First-principles data

CsCeIn2Cl6 (R3) was studied in r²SCAN+U, where its energy above the ground-state hull equals 59 meV atom⁻¹ and its mass per unit volume equals 3.21 g/cm³.
BaSnSiSe4 (P21/m) was studied in r²SCAN+rVV10, where its energy above the ground-state hull equals 28 meV atom⁻¹, its energy of cohesion equals 4.12 eV atom⁻¹, its mass per unit volume equals 4.98 g/cm³ and its formation energy with SOC equals -1.070 eV atom⁻¹.
Within r²SCAN+rVV10, Ca2LaPaSe6 (R3) is found to have an energy above the ground-state hull of 87 meV atom⁻¹, an energy of cohesion of 5.15 eV atom⁻¹, a mass per unit volume of 5.06 g/cm³ and a formation energy with SOC of -1.980 eV atom⁻¹.
Cd3TlCl7 (C2/m) was studied in r²SCAN+rVV10, where its energy above the ground-state hull equals 60 meV atom⁻¹, its energy of cohesion equals 2.76 eV atom⁻¹, its mass per unit volume equals 4.88 g/cm³ and its formation energy with SOC equals -1.328 eV atom⁻¹.
Within r²SCAN+rVV10, GaSF (P3m1) is found to have an energy above the ground-state hull of 139 meV atom⁻¹, an energy of cohesion of 3.95 eV atom⁻¹ and a mass per unit volume of 3.51 g/cm³.
W2CsO2F9 (P2/c) was studied in DFT (r2SCAN), where its energy above the ground-state hull equals 0.0 meV atom⁻¹, its energy of cohesion equals 5.08 eV atom⁻¹, its mass per unit volume equals 4.96 g/cm³ and its formation energy with SOC equals -2.910 eV atom⁻¹.
MnSnP2O8 (P2_1/m) was studied in r²SCAN+U, where its energy above the ground-state hull equals 32 meV atom⁻¹, its mass per unit volume equals 4.07 g/cm³ and its formation energy with SOC equals -2.314 eV atom⁻¹.
AuLaBaSe3 (Cmcm) was studied in r²SCAN+rVV10, where its energy above the ground-state hull equals 9 meV atom⁻¹, its energy of cohesion equals 4.87 eV atom⁻¹, its mass per unit volume equals 6.97 g/cm³ and its formation energy with SOC equals -1.808 eV atom⁻¹.
Within DFT (r2SCAN), TiSiO4 (F-43m) is found to have an energy above the ground-state hull of 85 meV atom⁻¹, an energy of cohesion of 6.54 eV atom⁻¹ and a mass per unit volume of 1.89 g/cm³.
Within r²SCAN+U, NbFeSr2O6 (P2_1/c) is found to have an energy above the ground-state hull of 0.0 meV atom⁻¹ and a mass per unit volume of 5.57 g/cm³.
Within r²SCAN+rVV10, CPONCl2 (P2_1/c) is found to have an energy above the ground-state hull of 266 meV atom⁻¹, an energy of cohesion of 4.26 eV atom⁻¹ and a mass per unit volume of 1.99 g/cm³.
orthorhombic RbH2AsO4 was studied in DFT (r2SCAN), where its energy above the ground-state hull equals 0.0 meV atom⁻¹, its energy of cohesion equals 3.92 eV atom⁻¹ and its mass per unit volume equals 3.28 g/cm³. Measurements on RbH2AsO4 (I-42d) find a density of 3.28 g/cm³ (single crystal).
Within r²SCAN+rVV10, EuSn5I12 (C2/m) is found to have an energy above the ground-state hull of 2 meV atom⁻¹, an energy of cohesion of 2.81 eV atom⁻¹, a mass per unit volume of 5.08 g/cm³ and a formation energy with SOC of -0.722 eV atom⁻¹.
RaMnAs2O8 (C2/m) was studied in r²SCAN+U, where its energy above the ground-state hull equals 0.0 meV atom⁻¹, its mass per unit volume equals 5.36 g/cm³ and its formation energy with SOC equals -1.948 eV atom⁻¹.
Within DFT (r2SCAN), PaPtKS3 (Cmcm) is found to have an energy above the ground-state hull of 23 meV atom⁻¹, an energy of cohesion of 5.14 eV atom⁻¹, a mass per unit volume of 6.58 g/cm³ and a formation energy with SOC of -1.507 eV atom⁻¹.
ScGaO3 (P63cm) was studied in DFT (r2SCAN), where its energy above the ground-state hull equals 0.0 meV atom⁻¹, its energy of cohesion equals 6.05 eV atom⁻¹ and its mass per unit volume equals 4.97 g/cm³.
Within r²SCAN+rVV10, C6H16Cu2N2O12 (P-1) is found to have an energy above the ground-state hull of 108 meV atom⁻¹, an energy of cohesion of 4.39 eV atom⁻¹ and a mass per unit volume of 2.19 g/cm³.
Within DFT (r2SCAN), Mo4U2Na6O21 (P-1) is found to have an energy above the ground-state hull of 0.0 meV atom⁻¹, an energy of cohesion of 5.50 eV atom⁻¹, a mass per unit volume of 4.75 g/cm³ and a formation energy with SOC of -2.495 eV atom⁻¹.
Within r²SCAN+U, InNiTlF6 (P312) is found to have an energy above the ground-state hull of 33 meV atom⁻¹, a mass per unit volume of 5.24 g/cm³ and a formation energy with SOC of -2.425 eV atom⁻¹.
Within r²SCAN+rVV10, SnBiNa2Cl8 (P2/m) is found to have an energy above the ground-state hull of 82 meV atom⁻¹, an energy of cohesion of 3.03 eV atom⁻¹, a mass per unit volume of 3.37 g/cm³ and a formation energy with SOC of -1.424 eV atom⁻¹.
BaLiCsBr4 (P2_1/m) was studied in r²SCAN+rVV10, where its energy above the ground-state hull equals 24 meV atom⁻¹, its energy of cohesion equals 3.67 eV atom⁻¹ and its mass per unit volume equals 4.11 g/cm³.
NaTlReBr6 (P-31c) was studied in r²SCAN+rVV10, where its energy above the ground-state hull equals 60 meV atom⁻¹, its energy of cohesion equals 3.08 eV atom⁻¹, its mass per unit volume equals 5.06 g/cm³ and its formation energy with SOC equals -0.792 eV atom⁻¹.
Within DFT (r2SCAN), Cr2GeVS6 (R3) is found to have an energy above the ground-state hull of 83 meV atom⁻¹, an energy of cohesion of 4.17 eV atom⁻¹ and a mass per unit volume of 3.99 g/cm³.
Within r²SCAN+rVV10, SnInAgSe4 (Imma) is found to have an energy above the ground-state hull of 0.0 meV atom⁻¹, an energy of cohesion of 3.35 eV atom⁻¹, a mass per unit volume of 6.06 g/cm³ and a formation energy with SOC of -0.472 eV atom⁻¹.